{"compound": "NH₄ZrF₅·H₂O", "space_group": "P2₁/c", "method": "r2SCAN+rVV10", "splitting of the top two valence bands [eV]": 0.00}
{"compound": "P63/mmc Nb2GaC(0001) on Fddd TiSi2(001)", "method": "r2SCAN+rVV10", "ideal work of separation [J/m²]": 4.67, "shortest interfacial contact distance [Å]": 2.52, "contact potential difference [eV]": 1.06}
{"compound": "Mg2Cd3Se5", "space_group": "Cmc21", "system": "(010) surface", "method": "r2SCAN+rVV10", "surface energy [J/m²]": 0.5}
{"compound": "Sc₂GaAl₃N₆", "space_group": "P3m1", "method": "N12", "volume [A^3/atom]": 9}
{"compound": "nickel (Ni)", "space_group": "Fm-3m", "system": "for T = 300 K", "method": "DFT (r2SCAN)", "median mean free path of heat-carrying phonons [nm]": 20, "median vg (heat carriers) [km/s]": 2.6, "median relaxation time of heat-carrying phonons [ps]": 6.0}
{"compound": "La₃CS₂", "space_group": "C2/m", "method": "DFT (r2SCAN)", "magnetization M [Bohr magnetons per atom]": 0.0}
{"compound": "Gd₃YO₆", "space_group": "Cmc2₁", "system": "155Gd Mössbauer resonance", "method": "DFT (r2SCAN)", "average isomer shift relative to the SmPd₃ source [mm/s]": 0.52}
{"compound": "K₂ReBr₄Cl₂", "space_group": "C2/m", "method": "r2SCAN+rVV10", "maximum spin moment within an atomic sphere [μB]": 1.82}
{"compound": "Ru2SnGe", "space_group": "P4/mmm", "method": "DFT (r2SCAN)", "EFG tensor eigenvalue Vzz for Ru [×10²¹ V/m²]": 0.74, "asymmetry parameter η of the Ru EFG tensor": 0.00, "abs(CQ) for Ru [MHz]": 8.22, "highest-frequency Ru NQR line [MHz]": 2.47, "EFG tensor eigenvalue Vzz for Sn [×10²¹ V/m²]": -1.69, "asymmetry parameter η of the Sn EFG tensor": 0.00}
{"compound": "Sr2PtSn", "space_group": "P21/m", "method": "hybrid DFT (HSE06)", "calculated electronic band gap [eV]": 0.0}
{"compound": "Hf2ZrNi4As4", "space_group": "Pm", "method": "DFT (r2SCAN)", "stiffness coefficient c44 [GPa]": 79.3, "stiffness coefficient c55 [GPa]": 60.0, "stiffness coefficient c66 [GPa]": 77.2, "stiffness coefficient c15 [GPa]": -5.4, "stiffness coefficient c25 [GPa]": -3.5, "stiffness coefficient c35 [GPa]": -10.9}
{"compound": "LiEr₄Ge₄", "space_group": "Pnma", "system": "(120) surface", "method": "DFT (r2SCAN)", "workfunction [eV]": 3.4}
{"compound": "inverse spinel dizinc stannate", "space_group": "Imma", "method": "DFT (r2SCAN)", "phonon thermal conductivity κph in the direction where it is highest, from the Boltzmann equation with r2SCAN at 300 K [W/mK]": 14.96}
{"compound": "CaLaCuTeS₂", "space_group": "Cmcm", "method": "r2SCAN+rVV10", "hull distance [meV per atom]": 125, "E_coh per atom [eV per atom]": 4.92, "volumetric mass density [g/cm^3]": 4.60, "DFT+SOC formation energy [eV per atom]": -1.711}
{"compound": "BaPdSe", "space_group": "P2₁3", "method": "hybrid DFT (HSE06)", "calculated smallest valence-to-conduction band separation at the same k-point [eV]": 1.66, "calculated band gap with SOC [eV]": 1.14}
{"compound": "Rb₂CuMgCl₅", "space_group": "Cmc2₁", "method": "r2SCAN+rVV10", "ΔEf [eV per atom]": -1.9}
{"compound": "PZT 25/75 (Pb₄ZrTi₃O₁₂)", "space_group": "I4mm", "system": "chromium dopant on a zirconium site (Cr_Zr), under the most favorable growth conditions for the defect", "method": "r2SCAN with HSE06 band edges", "E_form at the VBM (q = +2) [eV]": -0.92, "E_form at the VBM (q = +1) [eV]": -0.56, "E_form at the VBM (q = 0) [eV]": 0.38, "E_form at the VBM (q = -1) [eV]": 1.56}
{"compound": "WMo₃", "space_group": "Fm-3m", "method": "DFT (r2SCAN)", "ΔEf [eV per atom]": 0.0}
{"compound": "strontium metagermanate (SrGeO₃)", "space_group": "P2₁2₁2₁", "method": "r2SCAN shifted to the HSE06 gap", "n (E ∥ a, λ = 589 nm)": 1.72, "refractive index along the b axis at 589 nm": 1.76, "real part of the refractive index for E ∥ c at 589 nm": 1.75}
{"compound": "FePt₃O₈", "space_group": "P6₃mc", "system": "for T = 300 K", "method": "DFT (r2SCAN)", "median mean free path of heat-carrying phonons [nm]": 140, "median vg (heat carriers) [km/s]": 2.8, "median relaxation time of heat-carrying phonons [ps]": 33}
{"compound": "C₄H₁₂O₁₄P₂Zn", "space_group": "P-1", "method": "r2SCAN and r2SCAN+rVV10", "largest ωLO among the polar modes [1/cm]": 3594}
{"compound": "MgMnZn₄", "space_group": "F-43m", "method": "DFT (r2SCAN)", "ratio of absorption cross-section to particle volume for a small sphere suspended in water at wavelengths of 400 to 700 nm [μm²/μm³]": 11, "ratio of absorption cross-section to particle volume for a small sphere suspended in water at wavelengths of 700 to 1350 nm [μm²/μm³]": 3.7}
{"compound": "BaMg₃(CO₃)₄", "space_group": "R32", "system": "barium antisite on the magnesium site (Ba_Mg)", "method": "r2SCAN with HSE06 band edges", "remark": "further charges may be stable", "zero-phonon line for electron capture in charge state +1 [eV]": 5.45, "Franck–Condon relaxation energy on electron trapping by the +1 charge state [eV]": 1.53, "average phonon energy for electron capture in charge state +1 [meV]": 93, "classical CC-diagram barrier to nonradiative electron trapping by a defect of charge +1 [eV]": 2.51, "emission maximum assuming radiative electron capture by a center of charge +1 [eV]": 3.92, "PL band width W(300 K) for electron capture by the +1 state [eV]": 0.91}
{"compound": "TmCo₂Ge₂", "space_group": "I4/mmm", "method": "DFT (r2SCAN)", "Tm 5d orbital occupancy per atom": 2.2, "thulium 5d band centre (filled states only, Fermi level at zero) [eV]": -3.16, "Co 3d orbital occupancy per atom": 7.9, "cobalt 3d band centre (filled states only, Fermi level at zero) [eV]": -2.13, "Ge 4s orbital occupancy per atom": 1.3, "germanium 4s band centre (filled states only, Fermi level at zero) [eV]": -9.70}
{"compound": "PbTiF₆", "space_group": "R-3m", "method": "DFT (r2SCAN)", "calculated smallest same-k valence-to-conduction gap with SOC [eV]": 4.80}
{"compound": "K₂PBr₅", "space_group": "C2", "method": "DFT-PBEsol", "remark": "doubtful", "directionally averaged hole effective mass (harmonic mean) [m0]": 1.285}
{"compound": "PbSn₂ZnS₄", "space_group": "Cm", "system": "(100) in-plane biaxial strain of +1.5%", "method": "HSEsol", "calculated electronic band gap [eV]": 1.4}
{"compound": "ZrNi₂ZnAl₄", "space_group": "I4/mmm", "method": "DFT (r2SCAN)", "imaginary part of the interband dielectric function at 0.5 eV": 44, "imaginary part of the interband dielectric function at 0.75 eV": 40, "imaginary part of the interband dielectric function at 1 eV": 24, "imaginary part of the interband dielectric function at 1.25 eV": 20, "imaginary part of the interband dielectric function at 1.5 eV": 16, "imaginary part of the interband dielectric function at 2 eV": 15}
{"compound": "MnNbS5", "space_group": "P21/m", "method": "r2SCAN+rVV10", "maximum spin moment within an atomic sphere [μB]": 3.20}
{"compound": "Ca₃La₂UP₆", "space_group": "C2/m", "method": "DFT (r2SCAN)", "r2SCAN band gap without spin-orbit coupling [eV]": 0.71}
{"compound": "La2Pd5Ga3", "space_group": "Ibam", "method": "DFT (r2SCAN)", "DOS at EF [per eV per atom]": 0.54}
{"compound": "In3SiF7", "space_group": "Cm", "system": "holes", "method": "r2SCAN + SOC", "Seebeck coefficient at 600 K and a carrier concentration of 1e+18 cm⁻³ [uV/K]": 703, "Seebeck coefficient at 600 K and a carrier concentration of 1e+19 cm⁻³ [uV/K]": 505, "Seebeck coefficient at 600 K and a carrier concentration of 1e+20 cm⁻³ [uV/K]": 306, "Seebeck coefficient at 600 K and a carrier concentration of 1e+21 cm⁻³ [uV/K]": 112}